Simulation summary

- SSeZr (space group No. 156): r2SCAN+SOC valence split off energy 0.33 eV, valence spin splitting 0.00 meV, conduction spin splitting 0.00 meV
- AsGa4Sb3 (space group No. 121): r2SCAN+SOC valence split off energy 0.61 eV, valence spin splitting 0.00 meV, conduction spin splitting 0.00 meV